First-principles data

r²SCAN+D3(BJ) gives HfSn2SiS2Se6 (Cm, monoclinic) a formation energy referenced to the P3m1 phases of SnHfSSe3 and SnSiSSe3 of 37.28 meV/atom.